DFT results

## KBeSb in P63/mmc
r²SCAN results
magnetic moment per formula unit: 0.00 μB

## Cu2BeGeS4 in I-4
r²SCAN results
magnetic moment per formula unit: 0.00 μB

## TlIn2TiI6 in P1
r²SCAN+U+rVV10 results
magnetic moment per formula unit: 1.0 μB

## NbVCl6 in Fm-3m
PBEsol+SOC results
remark: another spin order may be lower
magnetic moment per formula unit: 2.00 μB

## Mg3ZnS4 in P-43m
r²SCAN+rVV10 results
magnetic moment per formula unit: 0.00 μB

## NaCoMo2O8 in P-1
PBE+U results
magnetic moment per formula unit: 0.00 μB

## BaNb4O6 in P4/mmm
r²SCAN results
magnetic moment per formula unit: 0.00 μB

## NbPdS3 in Pmc21
r²SCAN+rVV10 results
magnetic moment per formula unit: 0.00 μB

## Ti2PbO2 in I4/mmm
GGA-PBEsol results
remark: another spin order may be lower
magnetic moment per formula unit: 1.05 μB

## MoAt3 in P63/mcm
r²SCAN+rVV10 results
magnetic moment per formula unit: 0.00 μB

## MnBO3 in R-3
GGA-PBE results
magnetic moment per formula unit: 1.0 μB

## NpPt15Al4 in P4/m
r²SCAN results
remark: the magnetic order is undecided
magnetic moment per formula unit: 0.00 μB

## GdPt3 in Pm-3m
WC results
remark: other calculations of this phase find no net moment
magnetic moment per formula unit: 7.04 μB

## Li2TlAlO4 in I-42m
r²SCAN results
magnetic moment per formula unit: 0.00 μB

## Sr2ZrRuO6 in P4/mmm
LDA results
remark: not the ground state
magnetic moment per formula unit: 0.00 μB

## antiperovskite Mg3SbN
HSE results
magnetic moment per formula unit: 0.00 μB

## RuCu2Co2 in I4/mmm
GGA-PBEsol results
remark: another spin order may be lower
magnetic moment per formula unit: 3.08 μB

## LiFeCoGe in F-43m
r²SCAN results
magnetic moment per formula unit: 4.0 μB

## Y2ScCu3Al3 in Amm2
r²SCAN results
magnetic moment per formula unit: 0.00 μB

## Hf27Zr26NbN54 in P-1
r²SCAN results
magnetic moment per formula unit: 0.00 μB

## Sn2MoO7 in P21/c
r²SCAN+rVV10 results
magnetic moment per formula unit: 0.00 μB

## MnNi3Al2 in P4/mmm
GGA-PBEsol results
remark: other calculations of this phase find no net moment
magnetic moment per formula unit: 4.23 μB

## K3LaTb2S6 in C2/m
CAM-B3LYP results
remark: another spin order may be lower
magnetic moment per formula unit: 12.0 μB

## Sr2CuO2Se in P4/mmm
r²SCAN results
magnetic moment per formula unit: 0.00 μB